KPbScCl6 (space group P-31c) by r²SCAN+rVV10 -> mean K Bader volume 21.6 Å^3, mean Pb Bader volume 24.6 Å^3, mean Sc Bader volume 9.6 Å^3, mean Cl Bader volume 34.7 Å^3
amorphous Zn$_{0.61}$Ga$_{0.23}$Ge$_{0.08}$Si$_{0.08}$O$_{1.275}$ by r²SCAN+rVV10 (remark: a learned potential made the glass) -> mass density 5.043 g/cm^3, modulus of elasticity 86.309 GPa, mean cation coordination number 4.275, average bond length d$_{avg}$ 1.919 Å, energy of formation from the elements -1.847 eV atom⁻¹
Ba$_6$Co$_{25}$S$_{27}$ (space group P$\bar{1}$) by r²SCAN -> μ$_{0M}$ 0.011 T
Rb$_2$LiPuBr$_5$ (space group Cmc2$_1$) by r²SCAN+U -> nearest-neighbour bond length d(Li–Br) 2.44 Å, nearest-neighbour bond length d(Pu–Br) 2.97 Å, nearest-neighbour bond length d(Rb–Br) 3.37 Å
chromium oxide trifluoride (space group P4$_1$) by r²SCAN+U (remark: elastically unstable) -> elastic tensor component C$_{11}$ 41.0 GPa, elastic tensor component C$_{12}$ 47.9 GPa, elastic tensor component C$_{13}$ 15.9 GPa, elastic tensor component C$_{33}$ 89.5 GPa, elastic tensor component C$_{44}$ 28.2 GPa, elastic tensor component C$_{66}$ 34.8 GPa
Sr2ZnN2 (space group I4/mmm), holes by r²SCAN+SOC (remark: The undoped crystal's own electrons and holes change the coefficient by 10 μV/K or more up to 10¹⁸ per cm³ at 900 K, and the second set's often at heavier doping and lower temperature too. Those values hang on the gap, and on giving electrons and holes the same relaxation time. r2SCAN usually makes a gap too narrow. HSE06 gives these bands a gap of 1.64 eV) -> absolute Seebeck coefficient S(T = 300 K) at doping level N = 1e+18 cm⁻³ 608 μV K⁻¹, absolute Seebeck coefficient S(T = 300 K) at doping level N = 1e+19 cm⁻³ 411 μV K⁻¹, absolute Seebeck coefficient S(T = 300 K) at doping level N = 1e+20 cm⁻³ 226 μV K⁻¹, absolute Seebeck coefficient S(T = 300 K) at doping level N = 1e+21 cm⁻³ 73 μV K⁻¹
Rb$_2$LaZn$_3$F$_{12}$ (space group R$\bar{3}$m) by r²SCAN -> nearest-neighbour bond length d(Zn–F) 1.96 Å, nearest-neighbour bond length d(La–F) 2.44 Å, nearest-neighbour bond length d(Rb–F) 2.72 Å
AgBi$_4$F$_{13}$ (space group I$\bar{4}$) by r²SCAN -> density-of-states mass of conduction electrons 9.5 m0, conduction-band effective DOS at 300 K 7.3e+20 cm^-3, energy separation between the two lowest conduction bands 0.35 eV, hole mass 44 m0, hole density-of-states effective mass 36 m0, effective density of states in the valence band at 300 K 5.5e+21 cm^-3
ZnPdTeO6 (space group P-31c), holes by HSE06+SOC -> maximum S²σ/τ at 300 K 29 ×10¹⁰ W/(m K² s), maximum S²σ/τ at 600 K 42 ×10¹⁰ W/(m K² s), maximum S²σ/τ at 900 K 44 ×10¹⁰ W/(m K² s)
wurtz-kesterite Ag$_2$CdSnS$_4$ by r²SCAN+rVV10 and r²SCAN -> elastic tensor component C$_{46}$ 0.4 GPa
half-Heusler ZrIrSb by r²SCAN -> average volume per atom 21 Å^3/atom
C$_{10}$H$_{14}$O$_4$Pt (space group P$\bar{1}$), at 1.5 GPa by DFT-LDA (remark: doubtful) -> harmonic average of the effective mass of holes over crystal directions 1.799 m0
CoPt(001) [P4/mmm]/RuAs$_2$(101) [Pnnm] interface by r²SCAN+rVV10 -> minimum atom–atom distance between film and substrate 2.35 Å, interfacial dipole energy -0.357 eV
C$_{10}$H$_8$F$_6$N$_8$O (space group Cc) by r²SCAN+rVV10 -> CBM effective mass 11.00 m0
barium selenite (space group R3c) by r²SCAN -> energy above the ground-state hull 80 meV atom⁻¹, cohesive energy (E$_{coh}$) 4.60 eV atom⁻¹, ρ 5.37 g/cm^3
Lu$_2$Co$_{15}$Ru$_2$ (space group P6$_3$/mmc) by PBEsol+DMFT at 600 K with a fixed double counting -> relative DMFT spectral weight of the magnetic ions at the poorer gap edge (taken as 0 for no gap or a gap set by a wide band) 0.00 %
Ti5WSn2 (space group I4/mmm) by r²SCAN -> ΔH$_f$ -0.3 eV atom⁻¹
W$_2$MoSe$_2$S$_4$ (space group P3m1) by HSE -> ion-clamped dielectric constant 10.6, refractive index n 3.25, refractive index anisotropy (Δn) 1.448, reflectance R (hν < E$_g$) 0.280, electronic part of the polarisability (α$_{el}$) 31.9 Å³ per formula unit
GeSi$_2$O$_6$ (space group C2/c) by r²SCAN -> compression modulus 25 GPa
GaSiP (space group R3m) by GGA-PBEsol -> Voigt–Reuss–Hill shear modulus 55.51 GPa, Hill Young's modulus E$_H$ 137.2 GPa, elastic modulus C$_{11}$ 165.9 GPa, elastic modulus C$_{12}$ 52.38 GPa, elastic modulus C$_{13}$ 36.96 GPa
AlAsO3 (space group R-3) by HSE -> calculated electronic band gap 5.1 eV
beryllonite (NaBePO4) (space group P21/c) by RPBE -> lattice constant a 8.352 Å, cell parameter along the b axis 8.028 Å, unit-cell parameter c 16.773 Å, interaxial angle β 119.75 degrees
C$_{16}$H$_{18}$FN (space group C2) by r²SCAN+rVV10 -> EFG tensor eigenvalue V$_{zz}$ for N -8.84 ×10²¹ V/m², η$_Q$(N) 0.06, size of the N NMR quadrupolar coupling C$_Q$ 4.37 MHz, highest N NQR frequency 3.34 MHz, EFG tensor eigenvalue V$_{zz}$ for F 27.3 ×10²¹ V/m², η$_Q$(F) 0.20
ZrZnAl2 (space group P4/mmm) by r²SCAN -> elastic tensor component C$_{11}$ 222 GPa, elastic tensor component C$_{12}$ 60.9 GPa, elastic tensor component C$_{13}$ 55.0 GPa, elastic tensor component C$_{33}$ 221 GPa, elastic tensor component C$_{44}$ 85.6 GPa, elastic tensor component C$_{66}$ 94.6 GPa
CoPd$_3$Ni$_4$ (space group P4/mmm) by r²SCAN -> lowest ω$_{opt}$(Γ) (< 0 if imaginary) -81.60 cm^-1
Ba$_4$AsP$_{11}$ (space group P1) by HSE -> ρ 3.919 g/cm^3, avg. NN distance r$_{NN}$ 2.459 Å, lattice constant a 6.542 Å, cell parameter along the b axis 7.875 Å, unit-cell parameter c 8.224 Å, average distance from P to its 2 nearest neighbors 2.200 Å
hexagonal perovskite barium nickelate, vanadium substitutional on Ni, 1 of 6 replaced by r²SCAN+rVV10 -> total spin moment per cell 1 μ_B, maximum atom-resolved spin moment 0.360 μ_B
RhPd$_5$Zn$_6$ (space group Cmmm) by r²SCAN -> optical absorption per unit volume of a small spherical particle in water between 400 and 700 nm 22 μm²/μm³, optical absorption per unit volume of a small spherical particle in water between 700 and 1350 nm 6.2 μm²/μm³
In$_3$GaN$_4$ (space group Cm) by HSE -> calculated electronic band gap 1.0 eV
CsCuNiF$_5$ (space group Imma) by r²SCAN+U -> per-atom electron population of the occupied F(2p) states 5.7, normalized first moment of the occupied F 2p projected density of states about the VBM -3.01 eV
Sr$_2$PbS$_4$ (space group P2$_1$/m) by TM -> CBM effective mass 0.40 m0
RbCaVBr$_6$ (space group P312) by r²SCAN+U+rVV10 -> CBM effective mass 9.60 m0